DFT results

Q: What does r²SCAN+U give for Ag3F8Mn (No. 21)?
A: The plasma energy ħω_p is 0.65 eV, the RMS Fermi velocity is 0.68 ×10⁵ m/s, the ρλ is 111 ×10⁻¹⁶ Ω m², the ωp,min is 0.26 eV, the ωp,max is 0.82 eV and the figure of merit ρλ along the optimal transport axis is 74.8 ×10⁻¹⁶ Ω m².

Task: estimate the DFT-r2SCAN result for CaPtGa (Pnma).
Answer: plasma energy ħω_p 4.28 eV, RMS Fermi velocity 5.08 ×10⁵ m/s, ρλ 14.8 ×10⁻¹⁶ Ω m², ωp,min 3.29 eV, ωp,max 5.13 eV and figure of merit ρλ along the optimal transport axis 10.9 ×10⁻¹⁶ Ω m²

Task: estimate the DFT-r2SCAN result for Mo3RhB3 (Cmcm).
Answer: plasma energy ħω_p 3.52 eV, RMS Fermi velocity 3.36 ×10⁵ m/s, ρλ 14.5 ×10⁻¹⁶ Ω m², ωp,min 2.99 eV, ωp,max 4.26 eV and figure of merit ρλ along the optimal transport axis 10.4 ×10⁻¹⁶ Ω m²

Task: estimate the DFT-r2SCAN result for W10Si3B3 (Fmm2).
Answer: plasma energy ħω_p 4.21 eV, RMS Fermi velocity 4.21 ×10⁵ m/s, ρλ 12.6 ×10⁻¹⁶ Ω m², ωp,min 3.91 eV, ωp,max 4.46 eV and figure of merit ρλ along the optimal transport axis 10.9 ×10⁻¹⁶ Ω m²

Task: estimate the DFT-r2SCAN result for Ba5NaPd2 (No. 71).
Answer: plasma energy ħω_p 2.15 eV, RMS Fermi velocity 3.34 ×10⁵ m/s, ρλ 38.1 ×10⁻¹⁶ Ω m², ωp,min 1.86 eV, ωp,max 2.55 eV and figure of merit ρλ along the optimal transport axis 27.9 ×10⁻¹⁶ Ω m²

Task: estimate the DFT-r2SCAN result for YNiRh2Si2 (Imma).
Answer: plasma energy ħω_p 2.96 eV, RMS Fermi velocity 4.00 ×10⁵ m/s, ρλ 24.1 ×10⁻¹⁶ Ω m², ωp,min 2.85 eV, ωp,max 3.14 eV and figure of merit ρλ along the optimal transport axis 22.5 ×10⁻¹⁶ Ω m²

Q: What does DFT-r2SCAN give for AlPdTa (No. 107)?
A: The plasma energy ħω_p is 4.15 eV, the RMS Fermi velocity is 5.24 ×10⁵ m/s, the ρλ is 16.6 ×10⁻¹⁶ Ω m², the ωp,min is 3.77 eV, the ωp,max is 4.33 eV and the figure of merit ρλ along the optimal transport axis is 14.2 ×10⁻¹⁶ Ω m².

Q: What does DFT-r2SCAN give for Sn (I4/m)?
A: The plasma energy ħω_p is 7.67 eV, the RMS Fermi velocity is 11.3 ×10⁵ m/s, the ρλ is 10.3 ×10⁻¹⁶ Ω m², the ωp,min is 7.41 eV, the ωp,max is 7.80 eV and the figure of merit ρλ along the optimal transport axis is 10.2 ×10⁻¹⁶ Ω m².